Within r2SCAN+rVV10, NbW3 (Fm-3m) is found to have a bulk modulus B_0 of 290 GPa.

Within SevenNet-l3i5 (machine-learned potential), Al1 Bi2 In5 P4 (P3m1) is found to have a bulk modulus B_0 of 45 GPa.

Within r2SCAN, Fe1 Ga1 Ti2 (P4/mmm) is found to have a bulk modulus B_0 of 131 GPa.

Within r2SCAN, InNb3O9 (P21) is found to have a bulk modulus B_0 of 92 GPa.

Within r2SCAN, Ga1 Ir1 Ta1 (P-6m2) is found to have a bulk modulus B_0 of 245 GPa.

Within r2SCAN, Fe3 O8 Re1 (C2) is found to have a bulk modulus B_0 of 89 GPa.

Within r2SCAN+rVV10, Cs2 F5 Sm1 (Pnma) is found to have a bulk modulus B_0 of 25 GPa.

Within r2SCAN, Ca1 Ge1 Nb1 (P4/nmm) is found to have a bulk modulus B_0 of 63 GPa.

Mg2Pt2Si3 (C2/m) was studied in PET-OMat-S (machine-learned potential), where its bulk modulus B_0 equals 118 GPa.

CuTaO3 (C2/m) was studied in r2SCAN, where its bulk modulus B_0 equals 62 GPa.

Within r2SCAN, InSn5 (P-1) is found to have a bulk modulus B_0 of 51 GPa.

Au1 Cs8 Ga3 In8 (R-3c) was studied in r2SCAN, where its bulk modulus B_0 equals 12 GPa.